DFT results

| Formula | Space group | Functional | Result |
|---|---|---|---|
| FeNi2Pd6 | Fmmm | r²SCAN | single-crystal elastic constant C44 100 GPa; single-crystal elastic constant C55 90.4 GPa; single-crystal elastic constant C66 100 GPa |
| Cr4CuO12 | C2 | r2SCAN+U | single-crystal elastic constant C11 66.0 GPa; single-crystal elastic constant C12 17.0 GPa; single-crystal elastic constant C13 24.2 GPa; single-crystal elastic constant C22 44.9 GPa; single-crystal elastic constant C23 23.2 GPa; single-crystal elastic constant C33 87.9 GPa |
| CGaZr3 | Cmcm | r²SCAN | single-crystal elastic constant C44 95.3 GPa; single-crystal elastic constant C55 101 GPa; single-crystal elastic constant C66 115 GPa |
| SrCo(AsO4)(OH) | P212121 | r2SCAN+U | single-crystal elastic constant C44 37.3 GPa; single-crystal elastic constant C55 40.3 GPa; single-crystal elastic constant C66 50.3 GPa |
| Ga2S3 | C2/m | r2SCAN+rVV10 | single-crystal elastic constant C44 -0.2 GPa; single-crystal elastic constant C55 16.4 GPa; single-crystal elastic constant C66 17.4 GPa; single-crystal elastic constant C15 5.9 GPa; single-crystal elastic constant C25 0.7 GPa; single-crystal elastic constant C35 2.7 GPa |
| Ca2CuRhN2 | Pmmm | r²SCAN | single-crystal elastic constant C11 217 GPa; single-crystal elastic constant C12 65.7 GPa; single-crystal elastic constant C13 53.5 GPa; single-crystal elastic constant C22 409 GPa; single-crystal elastic constant C23 47.4 GPa; single-crystal elastic constant C33 127 GPa |
| AsBaO5Pd | C2/c | r²SCAN | single-crystal elastic constant C11 77.2 GPa; single-crystal elastic constant C12 32.8 GPa; single-crystal elastic constant C13 32.3 GPa; single-crystal elastic constant C22 162 GPa; single-crystal elastic constant C23 58.9 GPa; single-crystal elastic constant C33 205 GPa |
| Ag2CuF6Sr | P21/c | r²SCAN | single-crystal elastic constant C46 5.9 GPa |